Within r2SCAN with HSE06 band edges, Li_Hg in HgCu2SiSe2S2 [Fmm2, no. 42] (in the growth that favours it most) is found to have a formation energy with Fermi level at valence band top (charge 0) of 0.68 eV and a formation energy with Fermi level at valence band top (charge -1) of 0.72 eV.
Pt4CaSrSb4 [P4mm, no. 99] (+1.5% biaxial strain in the (001) plane) was studied in r2SCAN (remark: doubtful), where its density of states within about 0.2 eV of the Fermi level equals 0.492 states/eV per atom and its energy relative to the unstrained cell equals 2.641 meV/atom.
Within r2SCAN+rVV10, ScIn3S6 [R3] is found to have a formation energy of -1.1 eV/atom.
Al3Mo2 [C2/m, no. 12] was studied in HSE06, where its lowest optical phonon at the zone centre (negative if imaginary) equals 158.9 cm⁻¹.
Nb5Hf [Cmmm, no. 65] was studied in r2SCAN, where its electrons per atom (filled shells, Hf 5d) equals 3.0, its band centre from the Fermi level (filled shells, Hf 5d) equals -1.63 eV, its electrons per atom (filled shells, Nb 4d) equals 4.3 and its band centre from the Fermi level (filled shells, Nb 4d) equals -1.60 eV.
Within r2SCAN, Y2Zn3Ge [Fmmm] is found to have a mean Bader charge (Y) of 1.64 e, a mean Bader charge (Zn) of -0.65 e and a mean Bader charge (Ge) of -1.34 e.
Within r2SCAN, MoWTa3 [C2/m, no. 12] is found to have a permittivity at 633 nm (ε2) of 22.
A substitutionally disordered alloy of In0.378Ga0.622Sb [F-43m, no. 216] was studied in HSE06, where its computed band gap with spin-orbit coupling equals 0.35 eV and its computed gap bowing equals 0.50 eV.